First-principles data

Within r²SCAN, ZrMoAl (Imma) is found to have a unit cell volume (12 atoms) of 214.7 Å³ and a volume per atom of 17.89 Å³.

Within PBEsol, CsCl-type TiRu is found to have a unit cell volume of 28.23 Å³ and a number of formula units Z of 1.

Lu<sub>2</sub>AgP<sub>2</sub>O (C2/m) was studied in r²SCAN, where its unit cell volume (Z = 4) equals 424.9 Å³.

MnCoB (Fmmm) was studied in r²SCAN, where its unit cell volume (Z = 8) equals 218.6 Å³.

Within SevenNet-l3i5+D3(BJ) (machine-learned potential), TiO<sub>2</sub> (titanium(IV) oxide) (P3<sub>2</sub>21) is found to have a unit cell volume (Z = 3) of 152.5 Å³.

Within r2SCAN+rVV10, Mn<sub>2</sub>NbS<sub>6</sub> (C2/m) is found to have a unit cell volume (18 atoms) of 340.0 Å³.

ordered Mg<sub>0.125</sub>Cd<sub>0.875</sub>S (P3m1) was studied in PBEsol, where its unit cell volume (16 atoms) equals 390.8 Å³.

C15 CaPt2 (Fd-3m) was studied in r²SCAN, where its unit cell volume equals 449.5 Å³ and its number of formula units Z equals 8.

TaNbSi<sub>3</sub>C<sub>5</sub> (P3m1) was studied in HSE06, where its unit cell volume equals 118.4 Å³, its number of atoms in the cell equals 10 and its volume per atom equals 11.84 Å³.

Within r²SCAN, Hf<sub>2</sub>TiNi<sub>2</sub>Pd<sub>2</sub>As<sub>4</sub> (Pm) is found to have a unit cell volume (Z = 1) of 180.7 Å³.

K<sub>2</sub>Sb<sub>2</sub>STe<sub>2</sub>Se (P1) was studied in r²SCAN, where its unit cell volume equals 294.1 Å³ and its number of formula units Z equals 1.

BaSrMg (F-43m) was studied in r²SCAN, where its unit cell volume equals 636.4 Å³ and its number of formula units Z equals 4.

chalcopyrite magnesium germanium diarsenide was studied in HSE06+D3, where its unit cell volume (16 atoms) equals 378.7 Å³.

KSn<sub>3</sub>As<sub>3</sub> (Pnma) was studied in r2SCAN+rVV10, where its unit cell volume (Z = 4) equals 811.2 Å³.

SrPbSiO<sub>5</sub> (C2/c) was studied in r²SCAN, where its unit cell volume (Z = 4) equals 439.4 Å³.

Within r2SCAN+rVV10, Ag<sub>2</sub>InGa (P4/mmm) is found to have a unit cell volume of 73.64 Å³ and a number of formula units Z of 1.